DFT results

Within r2SCAN, the (110) surface of HgZnS2 in Pmc21 (ending in HgZnS2 over HgZnS2, from the bulk band edges) is found to have a surface electron affinity of 4.99 eV.
Within r2SCAN+rVV10, a neutral Br vacancy (next to 3 Ca) in a sheet of Ca2MnBr6 (27-atom cell) (remark: doubtful) is found to have an electron affinity of 3.12 eV.
The (001) surface of AgAlSiSe4 in I-4 (ending in half a plane of Al over 2 Se, from the bulk band edges) was studied in r2SCAN+rVV10, where its surface electron affinity equals 3.60 eV.
a (11-20)-oriented AlAsCdSe surface in R3m (6.2 Å thick film) was studied in LAK, where its surface electron affinity equals 4.15 eV.
a (110)-oriented BiCuF<sub>2</sub>S surface in Cmcm (7.3 Å thick film) was studied in AM05, where its surface electron affinity equals 3.22 eV.
a (100)-oriented AgAsNa<sub>2</sub> surface in Cmcm (outermost layer Na, subsurface AgAs, from the bulk band edges) was studied in r2SCAN, where its surface electron affinity equals 1.77 eV.
Within HSE06, a (001)-oriented Cd<sub>4</sub>SSe<sub>2</sub>Te surface in I-42m (outermost layer half a layer of Cd, subsurface TeS, from the bulk band edges) is found to have a surface electron affinity of 4.24 eV.
a (11-20)-oriented B<sub>6</sub>Ba<sub>7</sub>O<sub>18</sub>Pd surface in R-3 (outermost layer half a layer of Ba<sub>2</sub>O<sub>2</sub>, subsurface Ba, from the bulk band edges) was studied in r2SCAN, where its surface electron affinity equals 1.89 eV.
An atomically thin sheet of PdSe<sub>4</sub>Sn was studied in vdW-DF-C09, where its electron affinity equals 5.20 eV.
Within r2SCAN+D3(BJ)-ATM, the (010) surface of Cu2SiS3 in Fdd2 (5.5 Å film) (remark: doubtful: the result may owe much to the strain of another method's geometry) is found to have a surface electron affinity of 4.97 eV.
Within HSE06, a (112)-oriented scheelite-type LuO<sub>4</sub>V surface (outermost layer O, subsurface 2 O, from the bulk band edges) is found to have a surface electron affinity of 4.31 eV.
a (10-1)-oriented CsOH·3H<sub>2</sub>O surface in P2<sub>1</sub>/c (outermost layer H, subsurface CsH, from the bulk band edges) was studied in r2SCAN+rVV10, where its surface electron affinity equals 0.65 eV.